First-principles data

Compound; Symmetry; System; lab value; Method; Remark; Result
PtCu5Au2; I4/mmm; -; -; r2SCAN meta-GGA; -; "average Bader volume of Pt 18.2 Å^3; average Bader volume of Cu 11.1 Å^3; average Bader volume of Au 17.4 Å^3"
Eu2UF8; I4/mmm; -; -; r²SCAN+U; -; ρ_calc 6.16 g/cm^3
URuH5; Immm; -; -; r2SCAN meta-GGA; -; "principal EFG component V_zz at the Ru site 17.5 ×10²¹ V/m²; quadrupole asymmetry parameter for ruthenium 0.16; magnitude of C_Q(Ru) 195 MHz; highest Ru NQR frequency 58.2 MHz"
Sc6CoCu5; Immm; -; -; r2SCAN meta-GGA; -; density of states at the Fermi energy 0.64 per eV per atom
Bi4Se4IBr2Cl; Cm; -; -; HSE06+D3(BJ); -; compression modulus 24 GPa
MnGaGe; P4/nmm; -1.6% uniaxial strain along [100]; unstrained MnGaGe (Cu2Sb type, P4/nmm): ordered moment 1.66 μB (for Mn, M(I) site); AM05; -; "DOS near E_F (about ±0.2 eV) 0.690 states/eV per atom; spin polarisation in the vicinity of the Fermi level -54.88 %; largest on-site spin moment 1.725 μ_B; ΔE vs. the undeformed cell 1.184 meV/atom; applied uniaxial stress (σ > 0 for tension) -1.762 GPa"
Tl2Pb(SeO4)2; R-3m; -; -; r²SCAN+rVV10; -; "principal EFG component V_zz at the Tl site -2.18 ×10²¹ V/m²; quadrupole asymmetry parameter for thallium 0.00; principal EFG component V_zz at the Pb site -15.1 ×10²¹ V/m²; quadrupole asymmetry parameter for lead 0.00; principal EFG component V_zz at the Se site -0.73 ×10²¹ V/m²; quadrupole asymmetry parameter for selenium 0.00"
TlHgIrCl6; P312; 193Ir Mössbauer spectroscopy; -; r²SCAN+rVV10; -; chemical isomer shift of Ir relative to iridium metal -1.83 mm/s
BaZnTeO5; C2/c; -; -; r2SCAN meta-GGA; -; "density-of-states mass of conduction electrons 0.36 m0; effective conduction band density of states (300 K) 5.4e+18 cm^-3; energy difference between the first and second conduction bands 2.79 eV; effective mass (holes) 3.3 m0; hole DOS effective mass 4.3 m0; N_V (300 K) 2.3e+20 cm^-3"
Sr5Si2As; I4/mcm; -; -; r2SCAN meta-GGA; -; "principal EFG component V_zz at the Si site 3.78 ×10²¹ V/m²; quadrupole asymmetry parameter for silicon 0.31; principal EFG component V_zz at the As site 3.36 ×10²¹ V/m²; quadrupole asymmetry parameter for arsenic 0.00; magnitude of C_Q(As) 25.2 MHz; highest As NQR frequency 12.6 MHz"
BaSb2B2O7; R32; -; -; r2SCAN meta-GGA; -; enthalpy of formation -2.3 eV per atom
LaPtSn3; Cmmm; -; -; r2SCAN meta-GGA; -; "ε″ (interband, 0.5 eV) 27; ε″ (interband, 0.75 eV) 32; ε″ (interband, 1 eV) 27; ε″ (interband, 1.25 eV) 28; ε″ (interband, 1.5 eV) 24; ε″ (interband, 2 eV) 21"
a-Si0.7Lu0.3O1.13N0.48/4H-SiC gate stack; -; -; -; r²SCAN with hybrid band edges; a learned potential made the glass; barrier height for holes going from the semiconductor to the insulator 1.30 eV
Cd3ZnSe4; P-43m; Zn self-interstitial; -; a hydrogen-like model (on r²SCAN+rVV10's band mass); a hydrogen-like estimate; "DD-RSH-CAM donor transition level below the conduction band minimum 0.02 eV; min(E_T − E_V, E_C − E_T) for the deepest defect level in DD-RSH-CAM 0.07 eV"
TiCuAl; Cmcm; -; -; r2SCAN meta-GGA; -; "real part ε_1 of the complex permittivity for 633 nm light 0.69; ε_2 at 633 nm 20"
TaVGe; Fmmm; -; -; DFT (PBEsol); -; "lowest q = 0 optical phonon frequency ν_opt (minus sign if imaginary) 92.39 1/cm; electron-phonon coupling strength λ 0.826; electronic mean free path at T = 300 K 1.756 nm"